Calculations on chromium difluoride [P1̄, triclinic] with r2SCAN+U yield a cell volume V of 163.1 Å³ and a number of formula units Z of 4.
With r2SCAN+rVV10, we obtain for Rb2AgRhI6 [P-3m1] a unit cell volume (Z = 1) of 378.5 Å³ and a volume per atom of 37.85 Å³.
With MACE-MPA-0 (machine-learned potential), we obtain for CrMoN₂ [P4/mmm, tetragonal] a unit-cell volume (Z = 1) of 38.22 Å³ and a volume per atom of 9.555 Å³.
With LDA, we obtain for t-tellurium a unit cell volume of 93.14 Å³ and a number of atoms in the cell of 3.
With r²SCAN, we obtain for ClFMn [F4̄3m, cubic] (remark: not the ground state) a volume of the unit cell (12 atoms) of 194.5 Å³ and a volume per atom of 16.21 Å³.
Calculations on Th3Si [Pm-3m] with PBE yield a volume of the unit cell of 109.5 Å³ and a number of formula units Z of 1.
Calculations on B₂Co₂Nd [I4/mmm, tetragonal] with PET-OMat-S (machine-learned potential) yield a unit-cell volume (10 atoms) of 127.8 Å³.
With LDA, we obtain for Sc2GaN3 [Immm] a cell volume V of 124.2 Å³ and a number of atoms in the cell of 12.
Calculations on LaLuO3 [P3m1] with PBE+D3(BJ) yield a unit cell volume (5 atoms) of 73.12 Å³.
Calculations on Ta3RuV2N6 [P-6] with HSE06 yield a unit cell volume (Z = 1) of 124.5 Å³ and a volume per atom of 10.38 Å³.
With r²SCAN, we obtain for GaPdSr [P6̄m2, hexagonal] a volume of the unit cell of 73.80 Å³, a number of formula units Z of 1 and a volume per atom of 24.60 Å³.
With r²SCAN, we obtain for Ca3Sb2 [Pnma] a unit cell volume (20 atoms) of 645.4 Å³.
With r²SCAN, we obtain for ordered K₀.₅Li₀.₅Ta₀.₅Nb₀.₅O₃ [R3, rhombohedral] a cell volume V (hexagonal axes, 30 atoms) of 371.0 Å³.
With r²SCAN, we obtain for MnRh3N [Pm-3m] a unit-cell volume (5 atoms) of 65.45 Å³.
With GFN1-xTB (tight binding), we obtain for MoS₈W₃ [Imm2, orthorhombic] (remark: doubtful: it relaxed to a cell whose proportions differ from the given one's by over 8%) a volume of the unit cell of 411.8 Å³ and a number of formula units Z of 2.
Calculations on CdIn₂Yb₃ [P3̄m1, trigonal] with r²SCAN yield a cell volume V of 160.0 Å³, a number of atoms in the cell of 6 and a volume per atom of 26.67 Å³.
Calculations on LaBiAl2O6 [I-42m] with PET-OMat-S (machine-learned potential) yield a cell volume (Z = 2) of 221.1 Å³.
Calculations on BeSeTeZn [P222₁, orthorhombic] with PET-OMAD-S (machine-learned potential) yield a unit cell volume (Z = 2) of 177.5 Å³.
Calculations on AuCdCuSiTe₄ [I4̄, tetragonal] with optB88-vdW yield a volume of the unit cell (16 atoms) of 495.6 Å³ and a volume per atom of 30.97 Å³.
Calculations on As₂Pd₂Sr [I4/mmm, tetragonal] with SevenNet-0 (machine-learned potential) yield a unit cell volume (Z = 2) of 204.8 Å³ and a volume per atom of 20.48 Å³.
With MACE-MPA-0 (machine-learned potential), we obtain for S₂SrZn [R3̄m, rhombohedral] a unit cell volume (hexagonal axes) of 260.7 Å³ and a number of atoms in the cell of 12.
With r2SCAN+rVV10, we obtain for Cs3Pm2YS6 [C2/m] a unit cell volume (Z = 2) of 715.2 Å³.
Calculations on MoS₅SeTi₂ [P3m1, trigonal] with GFN1-xTB (tight binding) (remark: doubtful: it relaxed to a cell whose proportions differ from the given one's by over 8%) yield a unit-cell volume (9 atoms) of 162.4 Å³ and a volume per atom of 18.05 Å³.
With PBEsol, we obtain for GeSiTi [F222, orthorhombic] a unit-cell volume (24 atoms) of 352.2 Å³.
With r2SCAN+rVV10, we obtain for Al2Te3 [R-3m] a unit cell volume (hexagonal axes, 15 atoms) of 410.1 Å³ and a volume per atom of 27.34 Å³.
Calculations on FeNi₄Pd₃ [Immm, orthorhombic] with r²SCAN yield a unit cell volume (Z = 2) of 200.5 Å³ and a volume per atom of 12.53 Å³.
Calculations on γ-cesium lead triiodide with HSEsol yield a unit cell volume (20 atoms) of 932.6 Å³.
With r²SCAN, we obtain for epsilon-dititanium nitride a volume of the unit cell of 73.62 Å³ and a number of atoms in the cell of 6.
With LAK, we obtain for BaP₂Ru₂ [I4/mmm, tetragonal] a volume of the conventional unit cell of 206.5 Å³ and a number of formula units Z of 2.
With PBEsol, we obtain for N₄Nb₂TaTi [P3m1, trigonal] a conventional cell volume of 83.06 Å³ and a number of atoms in the cell of 8.
With r²SCAN, we obtain for CdRu₃W₃ [Cm, monoclinic] a conventional cell volume of 1088 Å³, a number of atoms in the cell of 70 and a volume per atom of 15.55 Å³.
Calculations on β-mercuric sulfide with rev-vdW-DF2 yield a unit cell volume (8 atoms) of 211.3 Å³.